Calculated properties

AgLi4NBr2 (R-3m) | PBEsol | volume of the conventional unit cell (hexagonal axes, Z = 3): 380.3 Å³
TaNbZn (P4/nmm) | SG4 | volume of the conventional unit cell (Z = 2): 99.81 Å³
HoMn16Co12 intermetallic (I-43m, no. 217) | PBE | volume of the conventional unit cell (58 atoms): 664.1 Å³ | volume per atom: 11.45 Å³
cadmium vanadium aluminum oxide CdVAlO4 (Imma, no. 74) | PBEsol | volume of the conventional unit cell (28 atoms): 306.8 Å³ | volume per atom: 10.96 Å³
iron tin ruthenium oxide FeSnRuO6 (P4_2nm, no. 102) | r2SCAN | volume of the conventional unit cell (Z = 2): 198.2 Å³
thulium phosphide (Fm-3m, no. 225) | PBEsol (remark: not the ground state) | volume of the conventional unit cell (8 atoms): 169.5 Å³
clinopyroxene calcium magnesium metasilicate | optB88-vdW | volume of the conventional unit cell (Z = 4): 444.8 Å³ | volume per atom: 11.12 Å³
titanium lead carbide Ti4PbC3 (P6_3/mmc, no. 194) | r2SCAN | volume of the conventional unit cell (Z = 2): 204.5 Å³
Li2ZnSiS4 (Pmn21) | PBEsol | volume of the conventional unit cell: 303.7 Å³ | number of atoms in the cell: 16 | volume per atom: 18.98 Å³
La3MoS6 (Pmc21) | r2SCAN+rVV10 | volume of the conventional unit cell: 901.2 Å³ | number of formula units Z: 4
Co7Si (Fm-3m) | r2SCAN | volume of the conventional unit cell (Z = 4): 346.2 Å³
ScRhPt2 (P4/mmm) | r2SCAN | volume of the conventional unit cell (Z = 1): 61.56 Å³
L10 iron platinum (P4/mmm, no. 123) | MACE-MPA-0 (machine-learned potential) | volume of the conventional unit cell (2 atoms): 28.16 Å³
Hg5S3Te2 (I-4m2) | r2SCAN | volume of the conventional unit cell: 591.5 Å³ | number of formula units Z: 2
potassium lithium bromide KLi4Br5 (Cc, no. 9) | r2SCAN+rVV10 | volume of the conventional unit cell: 1107 Å³ | number of formula units Z: 4 | volume per atom: 27.67 Å³
SnPtS2Se2 (Pm, no. 6) | PBE+D3(BJ) | volume of the conventional unit cell (6 atoms): 127.8 Å³
lithium barium aluminum sulfide LiBa2AlS4 (P2_1/m, no. 11) | r2SCAN+rVV10 | volume of the conventional unit cell: 393.6 Å³ | number of atoms in the cell: 16 | volume per atom: 24.60 Å³
indium gallium telluride InGaTe2 (P3m1, no. 156) | PET-OMat-S+D3(BJ) (machine-learned potential) | volume of the conventional unit cell: 259.3 Å³ | number of formula units Z: 2 | volume per atom: 32.41 Å³
HfCuNiAl intermetallic (P6_3mc, no. 186) | MACE-MPA-0 (machine-learned potential) | volume of the conventional unit cell: 119.3 Å³ | number of atoms in the cell: 8
Ag2PdSn (Pmm2) | PBE | volume of the conventional unit cell (8 atoms): 145.7 Å³
TiAuAl intermetallic (P-62m, no. 189) | optB86b-vdW | volume of the conventional unit cell: 148.9 Å³ | number of atoms in the cell: 9
lithium copper silver chloride LiCuAg2Cl4 (Fmm2, no. 42) | PBEsol | volume of the conventional unit cell (Z = 4): 708.7 Å³ | volume per atom: 22.15 Å³
zinc blende indium(III) phosphide (F-43m, no. 216) | PBE | volume of the conventional unit cell: 211.2 Å³ | number of formula units Z: 4 | volume per atom: 26.40 Å³
Cs2Ba2Cl5Br (Cmmm, no. 65) | PBEsol | volume of the conventional unit cell: 857.7 Å³ | number of formula units Z: 2
CsMn2AsS (I4mm, no. 107) | PBE | volume of the conventional unit cell: 245.2 Å³ | number of formula units Z: 2 | volume per atom: 24.52 Å³
RhCu11 intermetallic (C2/m, no. 12) | HSE06 | volume of the conventional unit cell (24 atoms): 291.4 Å³
B2 CoGa | SCAN | volume of the conventional unit cell (2 atoms): 22.76 Å³ | volume per atom: 11.38 Å³
Zn2SeTe (P3m1) | Stillinger-Weber (force field) | volume of the conventional unit cell: 204.6 Å³ | number of atoms in the cell: 8 | volume per atom: 25.58 Å³
MgZrAu2 intermetallic (Fm-3m, no. 225) | PBE | volume of the conventional unit cell: 305.4 Å³ | number of atoms in the cell: 16
Tl4TeO5 (P21) | r2SCAN+rVV10 | volume of the conventional unit cell: 371.2 Å³ | number of atoms in the cell: 20
Ga3As2Sb (P3m1, no. 156) | LDA | volume of the conventional unit cell: 144.4 Å³ | number of formula units Z: 1 | volume per atom: 24.07 Å³
Mg4PdCu2 intermetallic (R-3m, no. 166) | r2SCAN | volume of the conventional unit cell (hexagonal axes): 361.6 Å³ | number of formula units Z: 3 | volume per atom: 17.22 Å³